Calculated properties

[r²SCAN+U] Tl2InNpBr8 (#10): mean atomic volume = 37.4 Å3/atom